Computed values

## O$_4$ScTa (Cmmm)
r²SCAN+U results
bulk modulus: 208 GPa

## CuFe$_2$O$_{12}$P$_3$ (R-3c)
r²SCAN+U results
bulk modulus: 135 GPa

## BeLiP (P4/nmm)
r²SCAN+rVV10 results
bulk modulus: 66 GPa

## Al$_4$Cd$_3$Mg$_4$Zn (P-43m)
DFT (PBEsol) results
bulk modulus: 53 GPa

## EuHg$_3$ (P6$_3$/mmc)
r2SCAN meta-GGA results
bulk modulus: 42 GPa

## CuFeGa$_2$Hf$_2$Ir$_2$ (P-4m2)
r2SCAN meta-GGA results
bulk modulus: 180 GPa

## CoCr$_6$Rh (Pm-3), 1/1 SL
MACE-MPA-0 (machine-learned potential) results
bulk modulus: 168 GPa

## Cu$_6$Ga$_2$N (Fm-3m)
r2SCAN meta-GGA results
bulk modulus: 139 GPa

## As$_4$Ga$_3$HgInS (R3m)
r²SCAN+rVV10 results
bulk modulus: 68 GPa

## Ga$_2$GeSnY$_3$ (Cm)
HSE06 hybrid DFT results
bulk modulus: 75 GPa

## BCr$_2$ (I4/mcm)
r2SCAN meta-GGA results
bulk modulus: 314 GPa

## Au$_2$Er$_5$Sb (I4/mcm)
r2SCAN meta-GGA results
bulk modulus: 74 GPa

## ordered Sr$_{0.75}$Ca$_{0.25}$Mg (P4/mmm)
r2SCAN meta-GGA results
bulk modulus: 22 GPa

## Mn$_2$SiW (Cmmm)
DFT (PBEsol) results
bulk modulus: 290 GPa

## Cu$_3$K$_2$RbSb$_2$ (R-3m)
HSE06 hybrid DFT results
bulk modulus: 20 GPa

## Al$_3$CuHf$_3$Si$_2$ (P-62m)
r2SCAN meta-GGA results
bulk modulus: 143 GPa

## YInS2 (R3m)
MACE-MPA-0 (machine-learned potential) results
bulk modulus: 29 GPa

## Ba$_3$LiO$_{20}$ScSi$_4$TeZn$_4$ (C2)
r2SCAN meta-GGA results
bulk modulus: 96 GPa

## Ga$_4$Ir$_3$MgSr$_2$ (P-4m2)
r2SCAN meta-GGA results
bulk modulus: 100 GPa

## AgCuAl6 (Fm-3m)
DFT-LDA results
bulk modulus: 101 GPa

## alpha-Bi$_2$Pt
r²SCAN+rVV10 results
bulk modulus: 96 GPa

## F$_3$Nb$_2$O$_2$ (C2/c)
r2SCAN meta-GGA results
bulk modulus: 107 GPa

## Sc2Ni3Sn2 (R3m)
r2SCAN meta-GGA results
bulk modulus: 121 GPa

## GeLi$_2$MgS$_2$Se$_2$ (C2)
PET-OMAD-S (machine-learned potential) results
bulk modulus: 39 GPa

## As$_2$BaHf (R-3m)
r²SCAN+rVV10 results
bulk modulus: 72 GPa

## BaMnSe$_2$ (P2$_1$/c)
r²SCAN+rVV10 results
bulk modulus: 41 GPa

## Cu$_3$V (Fm-3m)
HSEsol results
bulk modulus: 180 GPa

## GaLaZn (P6$_3$mc)
r²SCAN+rVV10 results
bulk modulus: 68 GPa

## Bi$_4$PdPt$_2$ (C2/m)
r²SCAN+rVV10 results
bulk modulus: 80 GPa

## Ba2LaCu2NbO8 (I4/mcm)
r2SCAN meta-GGA results
bulk modulus: 133 GPa

## K$_4$MnMo$_3$O$_{12}$ (P-1)
r²SCAN+U results
bulk modulus: 27 GPa

## SSb$_2$Sc$_3$ (P-3m1)
DFT (PBEsol) results
bulk modulus: 81 GPa